compound, space group, theory, result
Ga4Pt5Pd4, I4/m, DFT-r2SCAN, ΔE_hull 30 meV atom⁻¹; atomization energy per atom 4.88 eV per atom; electronic DOS g(EF) 0.38 per eV per atom; γ_band 11.6 mJ/(mol K²); D_calc 14.46 g/cc; SOC-corrected formation energy -0.539 eV per atom
Mn6AlSi, P4/mmm, DFT-r2SCAN, ΔE_hull 48 meV atom⁻¹; atomization energy per atom 3.64 eV per atom; electronic DOS g(EF) 0.46 per eV per atom; γ_band 8.72 mJ/(mol K²); D_calc 6.11 g/cc
Al4Ti2Zr3, C2/m, DFT-r2SCAN, ΔE_hull 98 meV atom⁻¹; atomization energy per atom 4.91 eV per atom; electronic DOS g(EF) 0.52 per eV per atom; γ_band 10.98 mJ/(mol K²); D_calc 4.69 g/cc
Cs3AgPb2Br9, P-3m1, r²SCAN+rVV10, ΔE_hull 27 meV atom⁻¹; atomization energy per atom 3.00 eV per atom; electronic DOS g(EF) 0.32 per eV per atom; γ_band 11.4 mJ/(mol K²); D_calc 4.96 g/cc; SOC-corrected formation energy -1.301 eV per atom